DFT results

1. TaAlSr4O8 (space group Cmmm, No. 65): r²SCAN root-mean-square displacement of Sr along one axis at 0 K 0.039 angstrom, root-mean-square displacement of Al along one axis at 0 K 0.043 angstrom, root-mean-square displacement of Ta along one axis at 0 K 0.026 angstrom, root-mean-square displacement of O along one axis at 0 K 0.057 angstrom
2. Mg4BaGe3 (space group P4/mmm, No. 123): r²SCAN root-mean-square displacement of Ba along one axis at 0 K 0.040 angstrom, root-mean-square displacement of Mg along one axis at 0 K 0.060 angstrom, root-mean-square displacement of Ge along one axis at 0 K 0.043 angstrom
3. YCoB2 (space group Pnma): r²SCAN root-mean-square displacement of Y along one axis at 0 K 0.034 angstrom, root-mean-square displacement of Co along one axis at 0 K 0.039 angstrom, root-mean-square displacement of B along one axis at 0 K 0.056 angstrom
4. MoNbSnO6 (space group P42nm, No. 102): r2SCAN+U root-mean-square displacement of Sn along one axis at 0 K 0.030 angstrom, root-mean-square displacement of Nb along one axis at 0 K 0.032 angstrom, root-mean-square displacement of Mo along one axis at 0 K 0.031 angstrom, root-mean-square displacement of O along one axis at 0 K 0.054 angstrom
5. rock-salt ScS (space group Fm-3m): r²SCAN root-mean-square displacement of Sc along one axis at 0 K 0.050 angstrom, root-mean-square displacement of S along one axis at 0 K 0.047 angstrom
6. ZrPtAl (space group P-62m): r²SCAN root-mean-square displacement of Zr along one axis at 0 K 0.037 angstrom, root-mean-square displacement of Pt along one axis at 0 K 0.031 angstrom, root-mean-square displacement of Al along one axis at 0 K 0.049 angstrom
7. CuIrSiS4 (space group Imma): r²SCAN root-mean-square displacement of Cu along one axis at 0 K 0.047 angstrom, root-mean-square displacement of Ir along one axis at 0 K 0.026 angstrom, root-mean-square displacement of Si along one axis at 0 K 0.047 angstrom, root-mean-square displacement of S along one axis at 0 K 0.043 angstrom
8. GdPt2Si2 (space group P4/nmm): r²SCAN root-mean-square displacement of Gd along one axis at 0 K 0.034 angstrom, root-mean-square displacement of Pt along one axis at 0 K 0.032 angstrom, root-mean-square displacement of Si along one axis at 0 K 0.048 angstrom
9. Mn3Tl2Cl8 (space group C2/m, No. 12): r2SCAN+U+rVV10 root-mean-square displacement of Tl along one axis at 0 K 0.048 angstrom, root-mean-square displacement of Mn along one axis at 0 K 0.054 angstrom, root-mean-square displacement of Cl along one axis at 0 K 0.063 angstrom
10. Cd3ZnTe4 (space group I-42m): r2SCAN+rVV10 root-mean-square displacement of Cd along one axis at 0 K 0.048 angstrom, root-mean-square displacement of Zn along one axis at 0 K 0.052 angstrom, root-mean-square displacement of Te along one axis at 0 K 0.042 angstrom
11. ZnAsF5 (space group C2/c, No. 15): r²SCAN root-mean-square displacement of Zn along one axis at 0 K 0.049 angstrom, root-mean-square displacement of As along one axis at 0 K 0.047 angstrom, root-mean-square displacement of F along one axis at 0 K 0.069 angstrom
12. VScLa2O6 (space group P21/c, No. 14): r2SCAN+U root-mean-square displacement of La along one axis at 0 K 0.034 angstrom, root-mean-square displacement of Sc along one axis at 0 K 0.038 angstrom, root-mean-square displacement of V along one axis at 0 K 0.036 angstrom, root-mean-square displacement of O along one axis at 0 K 0.058 angstrom
13. Ag4BaTe3 (space group P4/mmm, No. 123): r2SCAN+rVV10 root-mean-square displacement of Ag along one axis at 0 K 0.057 angstrom, root-mean-square displacement of Ba along one axis at 0 K 0.048 angstrom, root-mean-square displacement of Te along one axis at 0 K 0.047 angstrom
14. chalcopyrite CdSnAs2 (space group I-42d): r2SCAN+rVV10 root-mean-square displacement of Cd along one axis at 0 K 0.047 angstrom, root-mean-square displacement of Sn along one axis at 0 K 0.040 angstrom, root-mean-square displacement of As along one axis at 0 K 0.044 angstrom
15. IrNiBaO6 (space group P312, No. 149): r2SCAN+U root-mean-square displacement of Ba along one axis at 0 K 0.039 angstrom, root-mean-square displacement of Ni along one axis at 0 K 0.035 angstrom, root-mean-square displacement of Ir along one axis at 0 K 0.028 angstrom, root-mean-square displacement of O along one axis at 0 K 0.057 angstrom
16. FeAs4F18 (space group P21/c, No. 14): r2SCAN+U+rVV10 root-mean-square displacement of Fe along one axis at 0 K 0.049 angstrom, root-mean-square displacement of As along one axis at 0 K 0.049 angstrom, root-mean-square displacement of F along one axis at 0 K 0.073 angstrom